Simulation summary

formula	symmetry	method	result
Ga2TeTh2	R-3m	r²SCAN+rVV10	electric field gradient Vzz at Th 1.89 ×10²¹ V/m²; Th quadrupolar asymmetry parameter ηQ 0.00; absolute value of eQV_zz/h at the thorium nucleus 142 MHz; Th NQR frequency ν_NQR (highest line) 42.7 MHz; electric field gradient Vzz at Ga -3.49 ×10²¹ V/m²; Ga quadrupolar asymmetry parameter ηQ 0.00
BaIn4Pt3	P4/mmm	r2SCAN	electric field gradient Vzz at Ba 10.9 ×10²¹ V/m²; Ba quadrupolar asymmetry parameter ηQ 0.00; absolute value of eQV_zz/h at the barium nucleus 62.3 MHz; Ba NQR frequency ν_NQR (highest line) 31.2 MHz; electric field gradient Vzz at In 2.86 ×10²¹ V/m²; In quadrupolar asymmetry parameter ηQ 0.28
Ba2Ge5Zn3	Ibam	r2SCAN	electric field gradient Vzz at Ba 3.00 ×10²¹ V/m²; Ba quadrupolar asymmetry parameter ηQ 0.52; absolute value of eQV_zz/h at the barium nucleus 17.1 MHz; Ba NQR frequency ν_NQR (highest line) 8.95 MHz
Al2CFe2Y	P4/mmm	r2SCAN	electric field gradient Vzz at Y 0.84 ×10²¹ V/m²; Y quadrupolar asymmetry parameter ηQ 0.72; electric field gradient Vzz at Fe 1.94 ×10²¹ V/m²; Fe quadrupolar asymmetry parameter ηQ 0.75; electric field gradient Vzz at Al -0.89 ×10²¹ V/m²; Al quadrupolar asymmetry parameter ηQ 0.03